First-principles data

## palladium rhodium telluride (PdRh₂Te₆) [P-31m, trigonal]
HSE06 results
theoretical SOC-corrected band gap: 0.00 eV

## Au2InSb [Amm2]
HSE06 results
theoretical SOC-corrected band gap: 0.00 eV

## lanthanum rhodium gold germanide (La₂Rh₄AuGe₃) [P-4m2, tetragonal]
r2SCAN results
theoretical SOC-corrected band gap: 0.00 eV

## Nb-Ni-Pt compound NbNiPt₆ [Fmmm, orthorhombic]
r2SCAN results
theoretical SOC-corrected band gap: 0.00 eV